First-principles data

We ran BEEF-vdW on nickel monoxide (NiO) (Fm$\bar{3}$m) and found that its unit-cell volume is 75.60 Å³ and its number of atoms in the cell is 8.
When TiCoAl (I4mm) is calculated with GGA-PBEsol, the unit-cell volume is 79.55 Å³, the number of atoms in the cell is 6 and the volume per atom is 13.26 Å³.
When LaCu$_{4}$Ni (Cmmm) is calculated with GGA-PBEsol, the unit-cell volume is 178.5 Å³ and the number of atoms in the cell is 12.
When Cs$_{4}$MgO$_{3}$ (P$\bar{1}$) is calculated with r2SCAN+rVV10, the unit-cell volume (16 atoms) is 418.2 Å³ and the volume per atom is 26.14 Å³.
When Na$_{2}$CaCl$_{4}$ (Pbam) is calculated with GGA-PBEsol, the unit-cell volume is 340.9 Å³ and the number of atoms in the cell is 14.
We ran r2SCAN meta-GGA on TiPt$_{8}$ (I4/mmm) and found that its unit-cell volume (Z = 2) is 272.7 Å³.
When α-hafnium nitride bromide is calculated with HSE06+D3(BJ), the unit-cell volume is 121.0 Å³ and the number of atoms in the cell is 6.
When LiLuS2 (R-3m) is calculated with GGA-PBEsol, the unit-cell volume (hexagonal axes, 12 atoms) is 224.4 Å³.
We ran EAM (force field) on Fe2CoNi (P4/mmm) and found that its unit-cell volume (4 atoms) is 45.81 Å³ and its volume per atom is 11.45 Å³.
When SrCaPd$_{6}$Ga (Cm) is calculated with GGA-PBEsol, the unit-cell volume is 326.2 Å³ and the number of atoms in the cell is 18.
When CsSrBiBr$_{6}$ (P312) is calculated with r2SCAN meta-GGA, the unit-cell volume (9 atoms) is 407.0 Å³.
We ran r2SCAN+rVV10 on MoCoGaC (P6$_{3}$mc) and found that its unit-cell volume is 93.53 Å³ and its number of formula units Z is 2.